First-principles data

formula; symmetry; theory; unit cell volume [Å³]; number of atoms in the cell
Cd2SeTe; P-4m2; DFT-LDA; 120.6; 4